Simulation summary

compound, space group, functional, remark, result, experiment
B1 Se4 Tl1, C2/c, r2SCAN+rVV10, -, E_hull 18 meV per atom; E_coh 3.47 eV/atom; density ρ 5.63 g/cm^3; DFT+SOC formation energy -0.205 eV/atom, -
Cu3MgCo4O12, Im-3, r2SCAN+U, "One compound that might be among its lowest competing phases, Cu5Co19O32 (structure by analogy, space group R3m, with 56 atoms in its primitive cell), went uncalculated, so the energy above the hull may be too low", E_hull 97 meV per atom, -
Mg3B7O13F boracite, -, DFT-r2SCAN, -, E_hull 0.0 meV per atom; E_coh 6.40 eV/atom; density ρ 2.86 g/cm^3, -
Rb2SmTbO4 (rubidium samarium terbium oxide), P2/m, DFT-r2SCAN, 4f levels left out, E_hull 2 meV per atom; density ρ 6.37 g/cm^3, -
BaSr4Pt, C2/c, DFT-r2SCAN, -, E_hull 18 meV per atom; E_coh 2.87 eV/atom; density ρ 3.83 g/cm^3; DFT+SOC formation energy -0.359 eV/atom, -
Sr2ZrO2S2, I4/mmm, DFT-r2SCAN, -, E_hull 79 meV per atom; E_coh 5.91 eV/atom; density ρ 4.44 g/cm^3, -
Cs2BaCeSe4 (cesium barium cerium selenide), P2/m, r2SCAN+rVV10, -, E_hull 30 meV per atom; E_coh 4.25 eV/atom; density ρ 4.85 g/cm^3, -
Tl2NpW3O12 (thallium neptunium tungsten oxide), R-3m, r2SCAN+U, -, E_hull 48 meV per atom; density ρ 7.77 g/cm^3, -
Fe2InCl8 (iron indium chloride), Cm, r2SCAN+U+rVV10, -, E_hull 109 meV per atom; density ρ 2.93 g/cm^3, -
Na4PbF6 (sodium lead fluoride), Cmcm, DFT-r2SCAN, -, E_hull 30 meV per atom; E_coh 3.94 eV/atom; density ρ 4.63 g/cm^3; DFT+SOC formation energy -2.780 eV/atom, -
Cs2Hg3I8 (cesium mercury iodide), Cm, r2SCAN+rVV10, -, E_hull 0.0 meV per atom; E_coh 1.99 eV/atom; density ρ 5.39 g/cm^3; DFT+SOC formation energy -0.797 eV/atom, density 5.14 g/cm³ (single crystal)
Ba2MgZrSe5 (barium magnesium zirconium selenide), Cmc21, r2SCAN+rVV10, -, E_hull 38 meV per atom; E_coh 4.78 eV/atom; density ρ 5.10 g/cm^3, -
elpasolite-type Cs2KAgF6, -, DFT-r2SCAN, -, E_hull 0.0 meV per atom; E_coh 3.41 eV/atom; density ρ 4.48 g/cm^3, -
Ta3NbS6 (tantalum niobium sulfide), P6322, DFT-r2SCAN, -, E_hull 0.0 meV per atom; E_coh 6.08 eV/atom; density ρ 7.47 g/cm^3; DFT+SOC formation energy -1.275 eV/atom, -
C10H8N2O2S, P-1, r2SCAN+rVV10, -, E_hull 334 meV per atom; E_coh 5.02 eV/atom; density ρ 1.59 g/cm^3, -
K6 Po2 Se1, Immm, r2SCAN+rVV10, -, E_hull 13 meV per atom; E_coh 2.59 eV/atom; density ρ 3.08 g/cm^3; DFT+SOC formation energy -1.085 eV/atom, -
Cs2Cd3Cl8 (cesium cadmium chloride), C2/m, r2SCAN+rVV10, -, E_hull 50 meV per atom; E_coh 2.95 eV/atom; density ρ 3.53 g/cm^3, -
orthorhombic FeGaO3, Pna21, r2SCAN+U, -, E_hull 10 meV per atom; density ρ 5.51 g/cm^3, "density 5.53 g/cm³ (orthorhombic, single crystal, X-ray density, Ga(2-x)Fe(x)O3 with x near 1, X-ray diffraction)"
Sr-Ga compound Sr8Ga7, P213, DFT-r2SCAN, -, E_hull 0.0 meV per atom; E_coh 2.76 eV/atom; density ρ 4.10 g/cm^3, -
At1 Br1 Sn1, Pnma, r2SCAN+rVV10, -, E_hull 0.0 meV per atom; density ρ 6.38 g/cm^3; DFT+SOC formation energy -0.554 eV/atom, -
Cs-Rb-Au-Bi compound Cs3Rb2AuBi2, R-3m, r2SCAN+rVV10, -, E_hull 0.0 meV per atom; E_coh 2.17 eV/atom; density ρ 5.63 g/cm^3; DFT+SOC formation energy -0.541 eV/atom, -
As1 F5 N4 S4, P21/m, r2SCAN+rVV10, -, E_hull 271 meV per atom; E_coh 3.52 eV/atom; density ρ 2.74 g/cm^3, -
SrSn2F11, Cmmm, DFT-r2SCAN, -, E_hull 41 meV per atom; E_coh 4.09 eV/atom; density ρ 3.65 g/cm^3; DFT+SOC formation energy -2.801 eV/atom, -
LaCe3Ti4O12 (lanthanum cerium titanium oxide), Pm, r2SCAN+U, -, E_hull 3 meV per atom; density ρ 6.26 g/cm^3, -